Pm3̄m Fe₄N (100)/Pnma Sb₂S₃ (100) stack; r2SCAN+rVV10 (remark: this method failed a lab check: work of separation); interfacial work of separation 2.44 J/m2
Fm-3m TaN(100) on R3c LiNbO3(11-20); r2SCAN+rVV10 (remark: this method failed a lab check: work of separation); interfacial work of separation 2.06 J/m2
R3̄m PdCoO₂ (011̄2)/Fm3̄m ThN (111) stack; r2SCAN+rVV10; interfacial work of separation 4.68 J/m2; shortest interatomic distance across the interface 2.27 Å; work function difference (film minus the substrate) 1.27 eV
Pa3̄ PtAs₂ (110)/I4̄2d CuInSe₂ (110) stack; r2SCAN+rVV10; interfacial work of separation 1.23 J/m2; shortest interatomic distance across the interface 2.36 Å; interfacial dipole -0.0427 eV